Calculated properties

We ran r²SCAN on CaPt2In7 (I4/mmm, tetragonal) (remark: metallic, and in good metals electrons carry most of the heat) and found that its B/G is 2.17, its longitudinal elastic wave velocity (v_l) is 3.63 km s⁻¹, its v_t is 1.94 km s⁻¹, its Debye sound velocity v_D is 2.16 km s⁻¹, its Debye temperature θ_D is 226 K and its amorphous limit of the lattice thermal conductivity is 0.51 W/m-K.